Simulation summary

GGA-PBE predicts that BaCd<sub>2</sub>Sb<sub>2</sub> (P-3m1) has a cell volume V of 166.2 Å³ and a number of atoms in the cell of 5. r2SCAN+rVV10 gives Br<sub>2</sub>CdF<sub>2</sub>Rb<sub>2</sub> (I4/mmm) a cell volume of 345.9 Å³ and a number of formula units Z of 2. MACE-MPA-0 (machine-learned potential) predicts that As<sub>3</sub>BGaIn<sub>3</sub>P<sub>2</sub> (C2) has a volume of the conventional unit cell of 950.0 Å³ and a number of formula units Z of 4. r2SCAN meta-GGA gives La<sub>4</sub>RuZn (C2/c) a unit cell volume of 765.8 Å³ and a number of atoms in the cell of 24. GGA-PBEsol gives Au<sub>2</sub>BaSn<sub>2</sub>Sr (Imm2) a unit-cell volume (24 atoms) of 693.4 Å³ and a volume per atom of 28.89 Å³. N12 gives MgMoTi<sub>2</sub> (P4/mmm) a cell volume (Z = 1) of 69.16 Å³. GGA-PBEsol predicts that Ni<sub>2</sub>OS<sub>5</sub>Sr<sub>2</sub> (Amm2) has a unit-cell volume of 356.5 Å³ and a number of atoms in the cell of 20. r2SCAN meta-GGA gives NaTaO<sub>3</sub> (sodium metatantalate) (R3c) a unit cell volume (hexagonal axes) of 354.9 Å³ and a number of formula units Z of 6. DFT-LDA predicts that Co (Fm-3m) has a unit-cell volume (4 atoms) of 40.13 Å³. HSE06 hybrid DFT predicts that MgPb<sub>3</sub>Sn<sub>2</sub>Te<sub>6</sub> (P3m1) has a conventional cell volume (Z = 1) of 388.0 Å³. r2SCAN+U predicts that Mn<sub>2</sub>SiO<sub>4</sub> (dimanganese silicate) (Fd-3m) has a volume of the conventional unit cell of 586.3 Å³, a number of formula units Z of 8 and a volume per atom of 10.47 Å³. r2SCAN meta-GGA gives half-Heusler AsIrTi (F-43m) a cell volume of 205.4 Å³, a number of formula units Z of 4 and a volume per atom of 17.12 Å³.